Calculated properties

We ran MACE-MPA-0 (machine-learned potential) on SbAs3Ta4O16 (space group P2) and found that its unit cell volume (Z = 1) is 334.8 Å³. We ran GFN1-xTB (tight binding) on ordered W₀.₂₅Mo₀.₇₅S₂ (space group Pmm2) (remark: doubtful: it relaxed to a cell whose proportions differ from the given one's by over 8%) and found that its unit cell volume (12 atoms) is 210.9 Å³. We ran PET-OMat-S (machine-learned potential) on gallium-I and found that its cell volume (8 atoms) is 162.1 Å³. When Zn2GaIn3O8 (space group Cm) is calculated with PBE, the conventional cell volume is 357.4 Å³ and the number of formula units Z is 2. When InGa2As2Sb (space group P3m1) is calculated with PBEsol, the unit cell volume is 162.4 Å³ and the number of formula units Z is 1. We ran SOGGA on RuZn2Ga (space group P63/mmc) and found that its cell volume V is 118.7 Å³, its number of atoms in the cell is 8 and its volume per atom is 14.84 Å³. We ran LDA on 3R-silver indium oxide and found that its unit cell volume (hexagonal axes) is 168.8 Å³ and its number of atoms in the cell is 12. We ran r²SCAN on Be₂NaRbP₂ (space group P3̄m1) and found that its conventional cell volume is 118.0 Å³ and its number of formula units Z is 1. When VSiB (space group I4₁/amd) is calculated with r²SCAN, the conventional cell volume (Z = 8) is 238.3 Å³ and the volume per atom is 9.930 Å³. When Ga₃Co (space group P4₂/mnm) is calculated with BLYP, the unit cell volume is 272.5 Å³ and the number of atoms in the cell is 16. We ran r²SCAN+rVV10 on BiSn (space group I4̄m2) and found that its volume of the conventional unit cell (Z = 2) is 121.4 Å³ and its volume per atom is 30.35 Å³. We ran rVV10 on GeIn₄STe₆ (space group P3̄m1) and found that its unit cell volume is 366.6 Å³, its number of formula units Z is 1 and its volume per atom is 30.55 Å³. When Cr₄Nb₅ (space group I4/mmm) is calculated with PBEsol, the unit cell volume is 264.5 Å³, the number of formula units Z is 2 and the volume per atom is 14.69 Å³. When CoRu₃ (space group Cmmm) is calculated with LDA, the cell volume V is 102.8 Å³, the number of formula units Z is 2 and the volume per atom is 12.85 Å³. We ran PBEsol on HfWO4 (space group P4/mmm) and found that its unit cell volume (Z = 1) is 60.63 Å³. When (N₂H₅)₂(C₂N₈) (space group P1̄) is calculated with r²SCAN+rVV10, the cell volume V is 208.6 Å³ and the number of formula units Z is 1. We ran PBE on alpha-tin (space group Fd3̄m) and found that its unit cell volume is 292.2 Å³ and its number of atoms in the cell is 8. We ran r²SCAN+rVV10 on Zn₂LiCl₅ (space group P2₁) and found that its cell volume V (Z = 2) is 372.2 Å³. We ran MACE-MPA-0 (machine-learned potential) on Mn₂CsP₂ (space group I4/mmm) and found that its cell volume (Z = 2) is 214.8 Å³. When AlGaIn₂P₄ (space group R3m) is calculated with r²SCAN+D3(BJ), the conventional cell volume (hexagonal axes) is 544.1 Å³ and the number of formula units Z is 3. When In2Se3S2 (space group Cm) is calculated with PET-OMAD-S (machine-learned potential), the conventional cell volume is 351.8 Å³, the number of formula units Z is 2 and the volume per atom is 25.13 Å³. We ran r²SCAN on Rb2ZnO2 (space group Ibam) and found that its cell volume V is 376.4 Å³, its number of atoms in the cell is 20 and its volume per atom is 18.82 Å³. We ran PBE+D3 on ordered Al₀.₇₅In₀.₂₅N (space group Pm3̄m) and found that its cell volume V is 77.28 Å³, its number of atoms in the cell is 8 and its volume per atom is 9.660 Å³. We ran PBE+U on Na5Co2F12 (space group P1) and found that its cell volume V (Z = 1) is 253.1 Å³.